Calculations on HfPd2Ag (P4/mmm, tetragonal) with PBEsol yield a C44 of 74.02 GPa.
With PET-OMat-S (machine-learned potential), we obtain for Cd4SnSe5 (I4/mmm, tetragonal) a C44 of 23.22 GPa, an isotropic Poisson ratio (VRH) of 0.288, an aggregate compressional wave velocity VP of 3.732 km/s, an isotropic aggregate VS of 2.035 km/s and an elastic-constant Debye temperature TD of 232.7 K.
Calculations on OsBi6O12 (R-3, rhombohedral) with CHGNet 0.3.0 (machine-learned potential) yield a C44 of 26.46 GPa, an isotropic Poisson ratio (VRH) of 0.339, an aggregate compressional wave velocity VP of 3.520 km/s, an isotropic aggregate VS of 1.738 km/s and an elastic-constant Debye temperature TD of 230.9 K.
With MACE-MPA-0 (machine-learned potential), we obtain for ordered Hf0.5Zr0.5Ni2 (P-3m1, trigonal) a C44 of 47.97 GPa, an isotropic Poisson ratio (VRH) of 0.332, an aggregate compressional wave velocity VP of 4.978 km/s, an isotropic aggregate VS of 2.498 km/s and an elastic-constant Debye temperature TD of 347.1 K.
Calculations on Cs2MnBr4 (I4/mmm, tetragonal) with MACE-MPA-0 (machine-learned potential) (remark: not the ground state) yield a C44 of 3.52 GPa, an isotropic Poisson ratio (VRH) of 0.194, an aggregate compressional wave velocity VP of 1.910 km/s, an isotropic aggregate VS of 1.177 km/s and an elastic-constant Debye temperature TD of 113.4 K.
With PET-MAD-S 1.6 (machine-learned potential), we obtain for Ta2MoPd (P4/mmm, tetragonal) a C44 of 78.79 GPa, an isotropic Poisson ratio (VRH) of 0.352, an aggregate compressional wave velocity VP of 4.473 km/s, an isotropic aggregate VS of 2.138 km/s and an elastic-constant Debye temperature TD of 280.6 K.
With r2SCAN, we obtain for RhIn2 (Fm-3m, cubic) a C44 of 31.66 GPa, an isotropic Poisson ratio (VRH) of 0.365, an aggregate compressional wave velocity VP of 4.125 km/s, an isotropic aggregate VS of 1.902 km/s and an elastic-constant Debye temperature TD of 231.0 K.
With PET-OMat-S (machine-learned potential), we obtain for PtAuBi2 (P-3m1, trigonal) a C44 of 19.94 GPa, an isotropic Poisson ratio (VRH) of 0.378, an aggregate compressional wave velocity VP of 2.855 km/s, an isotropic aggregate VS of 1.266 km/s and an elastic-constant Debye temperature TD of 145.2 K.
Calculations on Ni2AgSb (P4/mmm) with PET-OMat-S (machine-learned potential) yield a C44 of 51.05 GPa, an isotropic Poisson ratio (VRH) of 0.383, an aggregate compressional wave velocity VP of 4.151 km/s, an isotropic aggregate VS of 1.807 km/s and an elastic-constant Debye temperature TD of 246.6 K.
Calculations on Mg2PdAl (P63/mmc, hexagonal) with PET-OMat-S (machine-learned potential) yield a C44 of 43.57 GPa, an isotropic Poisson ratio (VRH) of 0.261, an aggregate compressional wave velocity VP of 5.666 km/s, an isotropic aggregate VS of 3.223 km/s and an elastic-constant Debye temperature TD of 405.1 K.
With PET-OMat-S (machine-learned potential), we obtain for TaIr2In (P4/mmm, tetragonal) a C44 of 68.83 GPa and an isotropic Poisson ratio (VRH) of 0.400.
With HSE06, we obtain for LiRuPdIn (F-43m, cubic) a C44 of 65.82 GPa, an isotropic Poisson ratio (VRH) of 0.339, an aggregate compressional wave velocity VP of 4.611 km/s, an isotropic aggregate VS of 2.278 km/s and an elastic-constant Debye temperature TD of 308.4 K.